1. tetragonal BaB2S4 (P4/nbm, no. 125), temperature: 300: r2SCAN+rVV10 four-phonon contribution to the total scattering rate of heat-carrying phonons at 300 K (BTE, r2SCAN) 6 %, phonon MFP at 50% of cumulative κ_L at 300 K from the Boltzmann transport equation with r2SCAN 23.0 nm
2. tetragonal RaNbVN4 (I4mm, no. 107), temperature: 300: r²SCAN four-phonon contribution to the total scattering rate of heat-carrying phonons at 300 K (BTE, r2SCAN) 15 %, phonon MFP at 50% of cumulative κ_L at 300 K from the Boltzmann transport equation with r2SCAN 2.9 nm
3. scheelite-type LiBiF4, temperature: 300: r²SCAN four-phonon contribution to the total scattering rate of heat-carrying phonons at 300 K (BTE, r2SCAN) 13 %, phonon MFP at 50% of cumulative κ_L at 300 K from the Boltzmann transport equation with r2SCAN 22.6 nm
4. Ce2SbON (Cmme), temperature: 300: r²SCAN four-phonon contribution to the total scattering rate of heat-carrying phonons at 300 K (BTE, r2SCAN) 10 %, phonon MFP at 50% of cumulative κ_L at 300 K from the Boltzmann transport equation with r2SCAN 27.5 nm